DFT results

With PET-OMat-S+D3(BJ) (machine-learned potential), we obtain for Al5P4As [Imm2] a wavenumber of the lowest-lying optical phonon at the Brillouin zone centre (negative if imaginary) of 85.56 1/cm, an average lattice thermal conductivity at room temperature of 40.88 W/(m·K) and a direction-averaged lattice contribution to the thermal conductivity at room temperature with every element isotopically pure of 40.88 W/(m·K).
Calculations on Cd3MgSeTe3 [Pmm2] (-2% [010] uniaxial strain) with DFT-r2SCAN yield a wavenumber of the lowest-lying optical phonon at the Brillouin zone centre (negative if imaginary) of 31.74 1/cm.
With SevenNet-0+D3(BJ) (machine-learned potential), we obtain for Li2SiF6 (lithium silicofluoride) [P-31m] a wavenumber of the lowest-lying optical phonon at the Brillouin zone centre (negative if imaginary) of 159.1 1/cm.
Calculations on Sn2AgIn2 [P-3m1] with DFT-PBEsol yield a wavenumber of the lowest-lying optical phonon at the Brillouin zone centre (negative if imaginary) of 58.71 1/cm.
Calculations on HfCs2Se3 [Cmcm] with DFT-r2SCAN yield a wavenumber of the lowest-lying optical phonon at the Brillouin zone centre (negative if imaginary) of 30.38 1/cm.
With HISS, we obtain for YNiHgGe2 [I-4m2] (+2.25% biaxial strain in the (001) plane, other dimensions held) a wavenumber of the lowest-lying optical phonon at the Brillouin zone centre (negative if imaginary) of 24.41 1/cm.
With DFT-r2SCAN, we obtain for CsCl-type RuTi ([001], [110] shear strain component = +2.25%) a wavenumber of the lowest-lying optical phonon at the Brillouin zone centre (negative if imaginary) of 222.1 1/cm.
Calculations on CuNa4KO2Se [P4/mmm] (-3% [001] uniaxial strain) with DFT-r2SCAN yield a wavenumber of the lowest-lying optical phonon at the Brillouin zone centre (negative if imaginary) of 70.54 1/cm, a direction-averaged optical dielectric constant of 3.337, a mean long-wavelength refractive index of 1.827 and an optical birefringence (extraordinary minus ordinary) of 0.022.
With PET-OMat-S (machine-learned potential), we obtain for Zn2IrMg [I-4m2] a wavenumber of the lowest-lying optical phonon at the Brillouin zone centre (negative if imaginary) of 108.1 1/cm.
Calculations on WSe3 [Pm-3m] (+0.8% biaxial strain in the (001) plane) with SOGGA11 (remark: doubtful) yield a wavenumber of the lowest-lying optical phonon at the Brillouin zone centre (negative if imaginary) of -51.42 1/cm.
With DFT-PBEsol, we obtain for scheelite SrWO4 [I41/a] a wavenumber of the lowest-lying optical phonon at the Brillouin zone centre (negative if imaginary) of 68.82 1/cm, a direction-averaged optical dielectric constant of 3.625, a mean long-wavelength refractive index of 1.904 and an optical birefringence (extraordinary minus ordinary) of 0.015. Experimentally, SrWO4 (I41/a) has a refractive index of 1.9267 (scheelite, single crystal, at 435.8 nm, in the basal plane, minimum deviation prism).
With DFT-HSE06, we obtain for Ta2VRh [P4/mmm] a wavenumber of the lowest-lying optical phonon at the Brillouin zone centre (negative if imaginary) of 89.45 1/cm.
With DFT-r2SCAN, we obtain for Rb2Li2PbO4 [C2/m] a wavenumber of the lowest-lying optical phonon at the Brillouin zone centre (negative if imaginary) of 58.79 1/cm, a direction-averaged optical dielectric constant of 3.727 and a mean long-wavelength refractive index of 1.931.
Calculations on Sc2H2FBr3 [P3m1] with r²SCAN+D3(BJ) yield a wavenumber of the lowest-lying optical phonon at the Brillouin zone centre (negative if imaginary) of 23.06 1/cm.
With DFT-PBEsol, we obtain for B2Al4As5P [P3m1] a wavenumber of the lowest-lying optical phonon at the Brillouin zone centre (negative if imaginary) of 44.48 1/cm.
With PET-OMAD-S (machine-learned potential), we obtain for In3Cd2NaBa6 [Immm] (+2% isotropic strain within the (010) plane) a wavenumber of the lowest-lying optical phonon at the Brillouin zone centre (negative if imaginary) of 13.30 1/cm.